- HfCuGe (#194): DFT (r2SCAN) electrons per atom (filled shells, Ge 4p) 3.3, band centre from the Fermi level (filled shells, Ge 4p) -3.83 eV
- BaS2F10 (#15): r²SCAN+rVV10 electrons per atom (filled shells, Ba 5p) 6.0, band centre from the valence band top (filled shells, Ba 5p) -9.73 eV, electrons per atom (filled shells, S 3p) 1.8, band centre from the valence band top (filled shells, S 3p) -6.19 eV, electrons per atom (filled shells, F 2p) 5.4, band centre from the valence band top (filled shells, F 2p) -3.57 eV
- LaBePuN3 (#2): DFT (r2SCAN) electrons per atom (filled shells, Pu 5f) 4.9, band centre from the valence band top (filled shells, Pu 5f) -1.18 eV, electrons per atom (filled shells, N 2p) 3.9, band centre from the valence band top (filled shells, N 2p) -2.73 eV
- Li8N2Te (#109): DFT (r2SCAN) electrons per atom (filled shells, N 2p) 5.0, band centre from the valence band top (filled shells, N 2p) -0.97 eV, electrons per atom (filled shells, Te 5s) 1.7, band centre from the valence band top (filled shells, Te 5s) -10.91 eV, electrons per atom (filled shells, Te 5p) 5.2, band centre from the valence band top (filled shells, Te 5p) -2.58 eV
- Pd5SnSb (#123): DFT (r2SCAN) electrons per atom (filled shells, Sb 5s) 1.5, band centre from the Fermi level (filled shells, Sb 5s) -10.62 eV, electrons per atom (filled shells, Sb 5p) 3.3, band centre from the Fermi level (filled shells, Sb 5p) -4.39 eV
- Y2MnCrO6 (#14): r²SCAN+U electrons per atom (filled shells, O 2p) 5.0, band centre from the valence band top (filled shells, O 2p) -3.78 eV
- La2PdSi3 (#191): DFT (r2SCAN) electrons per atom (filled shells, La 5d) 2.1, band centre from the Fermi level (filled shells, La 5d) -2.38 eV, electrons per atom (filled shells, La 4f) 0.2, band centre from the Fermi level (filled shells, La 4f) -1.90 eV, electrons per atom (filled shells, Pd 4d) 9.2, band centre from the Fermi level (filled shells, Pd 4d) -3.73 eV
- Sr2PdIn2 (#12): DFT (r2SCAN) electrons per atom (filled shells, Pd 4d) 9.5, band centre from the Fermi level (filled shells, Pd 4d) -2.95 eV, electrons per atom (filled shells, In 5s) 1.5, band centre from the Fermi level (filled shells, In 5s) -5.32 eV, electrons per atom (filled shells, In 5p) 2.6, band centre from the Fermi level (filled shells, In 5p) -1.67 eV
- Na2SiN2 (#72): DFT (r2SCAN) electrons per atom (filled shells, Si 3p) 1.1, band centre from the valence band top (filled shells, Si 3p) -4.28 eV, electrons per atom (filled shells, N 2p) 4.6, band centre from the valence band top (filled shells, N 2p) -2.66 eV
- CH2CoO3 (#148): r²SCAN+U+rVV10 electrons per atom (filled shells, O 2p) 4.9, band centre from the valence band top (filled shells, O 2p) -4.31 eV
- hexagonal lanthanum hydroxide: DFT (r2SCAN) electrons per atom (filled shells, H 1s) 0.3, band centre from the valence band top (filled shells, H 1s) -5.07 eV
- AgPd2O3 (#164): DFT (r2SCAN) electrons per atom (filled shells, Ag 4d) 9.9, band centre from the valence band top (filled shells, Ag 4d) -2.99 eV, electrons per atom (filled shells, Pd 4d) 8.4, band centre from the valence band top (filled shells, Pd 4d) -3.28 eV, electrons per atom (filled shells, O 2p) 4.8, band centre from the valence band top (filled shells, O 2p) -4.31 eV